r2SCAN run on YBiO3 (yttrium bismuth oxide) [R3c] finished: Y RMS displacement per axis at 298 K = 0.081 angstrom, Bi RMS displacement per axis at 298 K = 0.092 angstrom, O RMS displacement per axis at 298 K = 0.102 angstrom
r2SCAN+rVV10 run on Ba6Te3SeS2 [C2/m] finished: Ba RMS displacement per axis at 298 K = 0.109 angstrom, Te RMS displacement per axis at 298 K = 0.110 angstrom, Se RMS displacement per axis at 298 K = 0.111 angstrom, S RMS displacement per axis at 298 K = 0.114 angstrom
r2SCAN run on Ba2Y(CO3)2F3 [Pbcn] finished: Ba RMS displacement per axis at 298 K = 0.090 angstrom, Y RMS displacement per axis at 298 K = 0.079 angstrom, C RMS displacement per axis at 298 K = 0.088 angstrom, O RMS displacement per axis at 298 K = 0.109 angstrom, F RMS displacement per axis at 298 K = 0.109 angstrom
r2SCAN+U+rVV10 run on Co(H2PO4)2·2H2O [P21/c] finished: Co RMS displacement per axis at 298 K = 0.091 angstrom, H RMS displacement per axis at 298 K = 0.162 angstrom, P RMS displacement per axis at 298 K = 0.095 angstrom, O RMS displacement per axis at 298 K = 0.124 angstrom
r2SCAN run on zircon-type TmPO4 finished: Tm RMS displacement per axis at 298 K = 0.058 angstrom, P RMS displacement per axis at 298 K = 0.057 angstrom, O RMS displacement per axis at 298 K = 0.078 angstrom
r2SCAN+U run on Sr2CrNbO6 [C2/m] finished: Sr RMS displacement per axis at 298 K = 0.083 angstrom, Cr RMS displacement per axis at 298 K = 0.052 angstrom, Nb RMS displacement per axis at 298 K = 0.053 angstrom, O RMS displacement per axis at 298 K = 0.089 angstrom
r2SCAN run on MgPd3O6 (magnesium palladium oxide) [Cmmm] finished: Mg RMS displacement per axis at 298 K = 0.095 angstrom, Pd RMS displacement per axis at 298 K = 0.054 angstrom, O RMS displacement per axis at 298 K = 0.070 angstrom
r2SCAN run on RuS2 [Pnnm] finished: Ru RMS displacement per axis at 298 K = 0.049 angstrom, S RMS displacement per axis at 298 K = 0.057 angstrom
r2SCAN+U run on elpasolite Rb2NaCrF6 finished: Rb RMS displacement per axis at 298 K = 0.115 angstrom, Na RMS displacement per axis at 298 K = 0.102 angstrom, Cr RMS displacement per axis at 298 K = 0.081 angstrom, F RMS displacement per axis at 298 K = 0.119 angstrom
r2SCAN+rVV10 run on CsHBrCl [Ima2] finished: Cs RMS displacement per axis at 298 K = 0.210 angstrom, H RMS displacement per axis at 298 K = 0.244 angstrom, Br RMS displacement per axis at 298 K = 0.216 angstrom, Cl RMS displacement per axis at 298 K = 0.230 angstrom
r2SCAN run on CaPO3 [P21/c] finished: Ca RMS displacement per axis at 298 K = 0.098 angstrom, P RMS displacement per axis at 298 K = 0.091 angstrom, O RMS displacement per axis at 298 K = 0.114 angstrom
r2SCAN+rVV10 run on BaSrAuP (barium strontium gold phosphide) [F-43m] finished: Ba RMS displacement per axis at 298 K = 0.110 angstrom, Sr RMS displacement per axis at 298 K = 0.117 angstrom, Au RMS displacement per axis at 298 K = 0.138 angstrom, P RMS displacement per axis at 298 K = 0.108 angstrom